Computed values

Task: estimate the r2SCAN with HSE06 band edges result for Nb on the Li site in KLi4NbO5 in P-1 (2i Wyckoff site with reduced coordinates (0.39, 0.66, 0.11)) (remark: further charges may be stable).
Answer: number of unpaired spins in charge state +4 0.00, number of unpaired spins in charge state +3 1, number of unpaired spins in charge state +1 1 and number of unpaired spins in charge state -2 2

Task: estimate the r2SCAN+rVV10 result for defect stannite ZnIn2Se4.
Answer: average Bader volume per Zn atom 14.9 Å³, average Bader volume per In atom 20.8 Å³ and average Bader volume per Se atom 33.0 Å³

Task: estimate the vdW-DF3-opt2 result for FeB-type LaSi.
Answer: formation enthalpy -0.75 eV per atom
Measurements on it find a formation enthalpy of -130 kJ/mol (298 K).

Task: estimate the r2SCAN + SOC result for Sr2PtTiO6 in I4/m (remark: The undoped crystal's own electrons and holes change the coefficient by 10 μV/K or more up to 10¹⁸ per cm³ at 900 K, and the second set's often at heavier doping and lower temperature too. Those values hang on the gap, and on giving electrons and holes the same relaxation time. r2SCAN usually makes a gap too narrow. HSE06 gives these bands a gap of 2.48 eV).
Answer: intrinsic σ/τ at 600 K 0.00011 ×10¹⁸ per Ω m s and intrinsic σ/τ at 900 K 0.012 ×10¹⁸ per Ω m s

Task: estimate the HSE06 + SOC result for n-type carriers in Ag2HgSnSe2S2 in C2.
Answer: maximum power factor per unit relaxation time (PF/τ) at room temperature 1.2 ×10¹⁰ W/(m K² s), maximum power factor per unit relaxation time (PF/τ) at 600 K 3.5 ×10¹⁰ W/(m K² s) and maximum power factor per unit relaxation time (PF/τ) at 900 K 6.4 ×10¹⁰ W/(m K² s)

Q: What does r²SCAN give for hcp Al (300 K)?
A: The wavenumber below which modes carry 50% of the heat in a polycrystal with 100 nm grains is 184 cm⁻¹ and the wavenumber below which modes carry 90% of the heat in a polycrystal with 100 nm grains is 256 cm⁻¹.

Task: estimate the r2SCAN with HSE06 band edges result for interstitial O in Mg2Pt3O8 in C2/m (in equilibrium with the phases into which the crystal would decompose) (remark: further charges may be stable).
Answer: energy of defect formation with the Fermi level at the gap centre 2.10 eV

Q: What does r2SCAN+U+rVV10 give for Tl2Ni(H2P2O7)2·2H2O in P-1 (at 300 K)?
A: The cubic anharmonic force as a percentage of the harmonic force at classical thermal displacements is 15, the Γ_4ph as a percentage of Γ_total for heat-carrying phonons is 27 and the coherences' conductivity κC as a percentage of total lattice thermal conductivity is 56.

Q: What does r²SCAN give for CaPt4In6 in P-6m2?
A: The occupation n_5d per Pt atom is 9.1, the EF-referenced center of mass of the occupied Pt 5d partial DOS is -3.41 eV, the occupation n_5s per In atom is 1.1, the EF-referenced center of mass of the occupied In 5s partial DOS is -5.94 eV, the occupation n_5p per In atom is 2.1 and the EF-referenced center of mass of the occupied In 5p partial DOS is -3.73 eV.

Task: estimate the HSE06 result for BeZr6Cl12 in R-3.
Answer: calculated electronic band gap 1.75 eV

Task: estimate the PET-OMat-S (machine-learned potential) result for Hf3NbC2N2 in Cmmm.
Answer: bulk modulus K 254 GPa

Q: What does r²SCAN give for CrMn2InN in P4/mmm?
A: The ρλ product along the least favorable axis is 28.9 ×10⁻¹⁶ Ω m².

Q: What does r2SCAN+rVV10 give for Ta2AlC(0001) on top of calcium cyanamide (01-12), fit 2 (remark: this method failed a lab check: work of separation)?
A: The work of separation per unit area is 1.35 J/m².

Q: What does r2SCAN+D3(BJ) give for TiPt3S4Se4 in P3m1 (under an applied pressure of 1 GPa)?
A: The volume per atom is 19.7 Å³/atom.

Q: What does HSE06 give for the Sr2Ca2SbAsO (110) surface in I4mm (terminated by a half layer of Ca over Sr2SbAsO, from the bulk band edges)?
A: The surface electron affinity is 1.22 eV.

Task: estimate the r²SCAN result for CaLaPuN3 in P2_1/m.
Answer: energy separation between the spin-up and spin-down valence band maxima 0.96 eV and fully spin-polarised energy range at the bottom of the conduction band 0.25 eV